Ba3CaCo2Na2N2 (Fmmm, no. 69) | HSE | unit cell volume: 949.4 Å³ | number of formula units Z: 4 | volume per atom: 23.73 Å³
Y3Ru (Pnma, no. 62) | r²SCAN | volume of the conventional unit cell: 430.1 Å³ | number of atoms in the cell: 16 | volume per atom: 26.88 Å³
Hf8C5N3 (R-3m, no. 166) | r²SCAN | unit-cell volume (hexagonal axes, Z = 3): 584.2 Å³
Ti6AsN4 (Cmcm, no. 63) | r²SCAN | unit-cell volume: 495.0 Å³ | number of formula units Z: 4 | volume per atom: 11.25 Å³
MgV2Rh3 (P4/mmm, no. 123) | PET-OMat-S (machine-learned potential) | unit-cell volume (Z = 1): 85.97 Å³
CaCuSb (P63/mmc, no. 194) | MACE-MPA-0 (machine-learned potential) | volume of the conventional unit cell: 141.6 Å³ | number of formula units Z: 2
H4PbAsCl3 (R3) | GGA-PBEsol | volume of the unit cell (hexagonal axes, 27 atoms): 540.1 Å³
V3NbN4 (Pmm2) | r²SCAN | unit cell volume (8 atoms): 73.02 Å³
LiDyOSe (P4/nmm, no. 129) | r²SCAN+rVV10 | volume of the unit cell: 133.3 Å³ | number of formula units Z: 2 | volume per atom: 16.66 Å³
In2Ga4AsP3Sb2 (C2, no. 5) | r²SCAN+D4 | unit-cell volume: 596.3 Å³ | number of formula units Z: 2
SnS3 (P-1, no. 2) | r²SCAN+rVV10 | unit-cell volume: 1611 Å³ | number of formula units Z: 16
Ni3Pt3GeSi2 (P-62m, no. 189) | r²SCAN | unit cell volume: 116.2 Å³ | number of formula units Z: 1 | volume per atom: 12.91 Å³
Ba2Cu3S5 (Cmmm, no. 65) | HSE | cell volume V: 485.7 Å³ | number of atoms in the cell: 20
Mg3BiPAs2 (P-6m2, no. 187) | MACE-MPA-0 (machine-learned potential) | cell volume: 208.9 Å³ | number of atoms in the cell: 7
Zr2Ti2CoPt (C2/m, no. 12) | PET-OMat-S (machine-learned potential) | volume of the conventional unit cell (12 atoms): 206.1 Å³
K2Li2SeTe (P4mm) | vdW-DF3-opt1 | volume of the unit cell: 156.5 Å³ | number of formula units Z: 1
W5Al (Cmmm) | r²SCAN | unit cell volume (12 atoms): 188.4 Å³
Nb | GGA-PBEsol | cell volume: 34.96 Å³ | number of atoms in the cell: 2 | volume per atom: 17.48 Å³
LiAlS2 (I-42d, no. 122) | PET-OMat-S (machine-learned potential) | cell volume V: 321.6 Å³ | number of atoms in the cell: 16 | volume per atom: 20.10 Å³
Cu4InBi (P-6m2, no. 187) | GGA-PBEsol | unit cell volume: 97.37 Å³ | number of atoms in the cell: 6
Mg2AsPS6 (R3, no. 146) | MACE-MPA-0+D3(BJ) (machine-learned potential) | volume of the conventional unit cell (hexagonal axes): 628.9 Å³ | number of atoms in the cell: 30
chalcopyrite ZnGeAs2 (I-42d) | r²SCAN+rVV10 | volume of the conventional unit cell: 356.2 Å³ | number of atoms in the cell: 16 | volume per atom: 22.26 Å³
RhNiCu2 (C2/m, no. 12) | GGA-PBEsol | unit cell volume (8 atoms): 93.75 Å³
Hf3NbSi8 (C222, no. 21) | GGA-PBE | unit cell volume (Z = 2): 380.4 Å³
W2RuIr (C2/m) | GGA-PBEsol | unit cell volume (16 atoms): 234.6 Å³
MnTe (P42/mnm, no. 136) | GGA-PBEsol (remark: not the ground state) | cell volume V: 255.2 Å³ | number of atoms in the cell: 8
ZrSnS2Se2 (P3m1, no. 156) | PBE+D3(BJ) | volume of the unit cell: 141.3 Å³ | number of formula units Z: 1
rock-salt BaSe (Fm-3m) | r²SCAN | unit cell volume (Z = 4): 293.7 Å³ | volume per atom: 36.71 Å³
Cu3Sb (Fm-3m, no. 225) | GGA-PBEsol | conventional cell volume: 230.1 Å³ | number of atoms in the cell: 16 | volume per atom: 14.38 Å³
tetragonal WB | PET-OMat-S (machine-learned potential) | cell volume: 168.1 Å³ | number of formula units Z: 8
LiCa2Al (Fm-3m) | r²SCAN | cell volume: 443.3 Å³ | number of atoms in the cell: 16 | volume per atom: 27.71 Å³
Cr2UO6 (P-31m, no. 162) | r²SCAN+U | volume of the unit cell (Z = 1): 100.3 Å³